vdW-DF3-opt2 gives the (100) surface of Ta-W-Mo compound Ta₃W₂Mo (space group P2/m, monoclinic) (slab thickness = 8.4 Å) a work function of 4.2 eV.
r²SCAN+rVV10 gives C₁₄H₁₀N₆O₄Zn (space group Cc, monoclinic) a mean Bader atomic volume of zinc of 9.1 Å^3, a mean Bader atomic volume of carbon of 10.4 Å^3, a mean Bader atomic volume of oxygen of 15.8 Å^3, a mean Bader atomic volume of nitrogen of 12.6 Å^3 and a mean Bader atomic volume of hydrogen of 5.6 Å^3.
r2SCAN predicts that BiAlV₂O₈ (bismuth aluminum vanadium oxide) (space group P3̄m1, trigonal) has a shear elastic modulus of 39.6 GPa, an elastic modulus of 107 GPa, a Poisson's ratio of 0.35, a D_calc of 4.85 g/cm^3, a bulk modulus of 118 GPa and a universal anisotropic index of 0.54.
r²SCAN+rVV10 gives C₄H₄Li₂O₆ (space group Cc, monoclinic) a ΔE_hull of 128 meV atom⁻¹, a cohesive energy (E_coh) of 4.96 eV atom⁻¹ and a D_calc of 1.88 g/cm^3.
r2SCAN gives TlZnCrSe3 (space group P21/m) an electron occupation of the 6s subshell per thallium atom of 1.9, a barycentre of the filled part of the Tl 6s band referenced to the valence band edge Ev of -5.06 eV, an electron occupation of the 6p subshell per thallium atom of 0.9, an electron occupation of the 3d subshell per zinc atom of 10, a barycentre of the filled part of the Zn 3d band referenced to the valence band edge Ev of -7.32 eV and an electron occupation of the 3d subshell per chromium atom of 4.7.
r2SCAN predicts that Ca₆N₃HBr₂ (space group P3̄m1, trigonal) has an incompressibility of 59 GPa.
r²SCAN+rVV10 gives cubic TiW(100) [bcc (100)] on zircon-type ZrSiO₄(110) a shortest interatomic distance across the interface of 2.04 Å and an interface dipole potential step ΔV of -0.390 eV.
r²SCAN+rVV10 gives RbCdSnBr₆ (rubidium cadmium tin bromide) (space group P3̄1c, trigonal) an electron occupation of the 5p subshell per tin atom of 1.7, an electron occupation of the 4p subshell per bromine atom of 5.5 and a barycentre of the filled part of the Br 4p band referenced to the valence band edge Ev of -2.70 eV.
HSE06 predicts that α′-InAg₃ (space group Pm3̄m, cubic) (+1.8% shear deformation between [110] and [001]) has a density of states within about 0.2 eV of the Fermi energy of 0.245 states/eV per atom, an avg. Fermi velocity vF of 14.21 10⁵ m/s, an energy difference ΔE with respect to the unstrained lattice of 0.959 meV atom⁻¹ and a shear stress of 0.931 GPa.
r2SCAN predicts that AmSb₃O₉ (space group Cmcm, orthorhombic) has an average QTAIM charge of Am of 2.25 e, an average QTAIM charge of Sb of 3.11 e and an average QTAIM charge of O of -1.29 e.
r2SCAN predicts that scheelite-type VLuO₄ (temperature: 600 K) has a frequency below which phonons contribute 50% of κL of 64 cm⁻¹ and a frequency below which phonons contribute 90% of κL of 312 cm⁻¹.
r²SCAN+U gives PbGa₂UBr₈ (lead gallium uranium bromide) (space group P2/m, monoclinic) a mh* (5° from c) of 1.0 m0, a hole mass 5° off the bc-plane normal of 2.6 m0 and an effective mass of holes in the b direction of 23 m0.
r²SCAN+rVV10 shifted to the HSE06 gap gives K₃La₂AcS₆ (potassium lanthanum actinium sulfide) (space group C2/m, monoclinic) a refractive index n for 589 nm light polarised normal to (001) of 2.12, a refractive index n along [010] at λ = 589 nm of 2.25 and a n (E ∥ a, λ = 589 nm) of 2.25.
r2SCAN gives YIr2PdB (space group P4/mmm) a density of states at the Fermi level with spin-orbit coupling of 0.15 per eV per atom.
r²SCAN shifted to the HSE06 gap gives SrLiSbS₃ (space group P2₁/c, monoclinic) a n (λ = 589 nm, E at 33° to a) of 2.50, a refractive index (589 nm, 34° from c) of 2.69 and a refractive index n along [010] at λ = 589 nm of 2.71.
r²SCAN+U gives Cu₃Fe₂Se₆O₁₈ (space group P2₁/c, monoclinic) a paramagnetic Curie temperature θp of -81 K.
r2SCAN gives Rb₂SbF₅ (space group Cmcm, orthorhombic) an incompressibility of 24 GPa.
r2SCAN predicts that orthorhombic ZnSb (space group Pbca, orthorhombic) has a frequency of the strongest IR mode of 191 cm⁻¹, an IR intensity of the most intense mode of 79.8 km/mol, a total IR intensity of 306 km/mol and a max. polar LO freq. of 202 cm⁻¹.
r²SCAN+rVV10 gives the (1110) surface of ordered Mg₀.₆Hg₀.₄Se (space group I4̄m2, tetragonal) (terminated by Mg₃Hg₂Se₅ over Mg₃Hg₂Se₅) a half the trace of the surface stress tensor (tensile positive) of 0.2 N/m.
r2SCAN gives Fe₂ZnC (iron zinc carbide) (space group R3m, rhombohedral) a ħω_p (intraband, unscreened) of 4.11 eV, a minimum Drude plasma frequency over polarization directions of 3.81 eV, a position of the lowest plasmon resonance of 13.80 eV, a plasmonic quality factor −ε1/ε2 at 633 nm of 0.00, a solar absorptance of an opaque sample of 47 % and a luminous transmittance T_lum for a 10 nm thin film of 25 %.
LDA predicts that the (100) surface of ordered SnS₀.₂Se₀.₈ (space group C2/m, monoclinic) (slab thickness = 6.0 Å) has an E_vac − E_VBM of 5.0 eV.
r2SCAN gives the Hf-Cu-Al compound HfCuAl₂ (space group P4/mmm, tetragonal) a computed band gap with SOC of 0.00 eV.
r²SCAN with spin–orbit coupling gives ordered Ba₁.₅Sr₀.₅Ge (space group Ibam, orthorhombic) (remark: The undoped crystal's own electrons and holes change the coefficient by 10 μV/K or more up to 10¹⁹ per cm³ at 300 K, up to 10¹⁹ at 600 K and up to 10²⁰ at 900 K, and the second set's often at heavier doping and lower temperature too. Those values, of which some even have their sign reversed, hang on the gap, and on giving electrons and holes the same relaxation time. r2SCAN usually makes a gap too narrow. HSE06 gives these bands a gap of 0.24 eV) an intrinsic c-axis conductivity normalised by the relaxation time τ at 300 K of 0.24 ×10¹⁸ per Ω m s, an intrinsic c-axis conductivity normalised by the relaxation time τ at 600 K of 1.4 ×10¹⁸ per Ω m s and an intrinsic c-axis conductivity normalised by the relaxation time τ at 900 K of 3.3 ×10¹⁸ per Ω m s.
HSE06 predicts that a vacancy on the Te sublattice in Ag₂GaAlTe₄ (silver gallium aluminum telluride) (space group I4̄, tetragonal) has a (2+/0) thermodynamic transition level above the valence band edge of 0.42 eV, a (2+/0) thermodynamic transition level below the conduction band edge of 1.22 eV, a (0/−) thermodynamic transition level above the valence band edge of 0.93 eV, a (0/−) thermodynamic transition level below the conduction band edge of 0.72 eV, a (−/2−) thermodynamic transition level above the valence band edge of 1.14 eV and a (−/2−) thermodynamic transition level below the conduction band edge of 0.51 eV.
HSE06 gives holes trapped by the film itself in amorphous InGaZnO4 (mean over sites) (remark: this method failed its lab check; a learned potential made the glass) a (2+/+) thermodynamic transition level above the valence band edge of 1.28 eV, a (2+/+) thermodynamic transition level below the conduction band edge of 1.42 eV, a (+/0) thermodynamic transition level above the valence band edge of 0.62 eV, a (+/0) thermodynamic transition level below the conduction band edge of 2.07 eV, a (2+/0) thermodynamic transition level above the valence band edge of 0.95 eV and a (2+/0) thermodynamic transition level below the conduction band edge of 1.74 eV.
r2SCAN predicts that Bi₂ScO₆ (bismuth scandium oxide) (space group P321, trigonal) has a mean Bader atomic volume of bismuth of 14.2 Å^3, a mean Bader atomic volume of scandium of 8.3 Å^3 and a mean Bader atomic volume of oxygen of 14.0 Å^3.
r2SCAN gives the W-Pt-Zn compound WPt₈Zn₂ (space group C2/m, monoclinic) a density of states at the Fermi level with spin-orbit coupling of 0.60 per eV per atom and a cohesive energy with SOC of 5.02 eV atom⁻¹.
r²SCAN+rVV10 gives cubic CaS(100) on orthorhombic Au₂O₃(110) a shortest interatomic distance across the interface of 2.29 Å.
r2SCAN predicts that TaRuSi (space group Ima2) has a mean Bader atomic volume of tantalum of 13.4 Å^3, a mean Bader atomic volume of ruthenium of 16.6 Å^3 and a mean Bader atomic volume of silicon of 13.5 Å^3.
r2SCAN gives Fr₃WH₇ (francium tungsten hydride) (space group Fmm2, orthorhombic) a computed band-gap energy of 1.7 eV.
r2SCAN predicts that the Co-Ru-Ir compound Co₂RuIr₂ (space group P3̄m1, trigonal) has a mean interband ε″ (800–2500 nm) of 83.
MS-B86bl gives chalcopyrite CuAlSe2 (space group I-42d) a directional harmonic mean hole mass ⟨1/mh*⟩⁻¹ of 0.448 m0.